Computed values

Crystal & Space group & Method & Result \\
\hline
Hf2SnV2S10 & P-3m1 & rVV10 & unit cell volume 315.8 Å³; number of formula units Z 1; volume per atom 21.05 Å³ \\
TlSnI3 & Cmcm & r2SCAN+rVV10 & unit cell volume 788.0 Å³; number of formula units Z 4 \\